Within MACE-MPA-0 (machine-learned potential), rhombohedral C2 Ca1 O6 Sr1 (R-3) is found to have a unit cell volume (hexagonal axes) of 409.5 Å³ and a number of formula units Z of 3.
Zr5C4N (Immm) was studied in r2SCAN meta-GGA, where its unit cell volume (20 atoms) equals 257.6 Å³.
tetragonal Ag1 As1 Li2 S4 (I-42m) was studied in DFT (PBEsol), where its volume of the unit cell equals 325.0 Å³ and its number of atoms in the cell equals 16.
Within DFT (PBEsol), monoclinic Al1 Bi2 Ga5 In2 P6 (Pm) is found to have a cell volume V (16 atoms) of 385.6 Å³.
CaMg3Pd2 (P6/mmm) was studied in DFT (PBEsol), where its conventional cell volume equals 122.6 Å³ and its number of atoms in the cell equals 6.
orthorhombic Ag1 Cu1 Sn8 (C222) was studied in SOGGA, where its conventional cell volume (Z = 2) equals 473.8 Å³ and its volume per atom equals 23.69 Å³.
cubic Co2 Fe1 Zn1 (Fm-3m) was studied in DFT (PBEsol), where its unit-cell volume equals 176.4 Å³ and its number of formula units Z equals 4.
Within r2SCAN+rVV10, Hg2ScIn3Sn2S12 (C2/m) is found to have a cell volume V of 1880 Å³, a number of atoms in the cell of 80 and a volume per atom of 23.50 Å³.
Within r2SCAN meta-GGA, monoclinic Li1 O8 V3 (P21/m) is found to have a unit-cell volume of 269.8 Å³ and a number of atoms in the cell of 24.
orthorhombic Cu3 P1 S2 Se2 (Fmm2) was studied in SOGGA, where its cell volume (32 atoms) equals 579.2 Å³.
orthorhombic Cd2 Hg1 S2 Te1 (Imm2) was studied in Stillinger-Weber (force field), where its conventional cell volume (Z = 2) equals 330.5 Å³ and its volume per atom equals 27.54 Å³.
monoclinic C2 Si3 Ta2 Zr4 (C2) was studied in r2SCAN meta-GGA, where its cell volume equals 375.3 Å³, its number of atoms in the cell equals 22 and its volume per atom equals 17.06 Å³.